Simulation summary

* Mg6TiS8 (space group Fm-3m): r2SCAN+rVV10 cell volume V 1100 Å³, number of formula units Z 4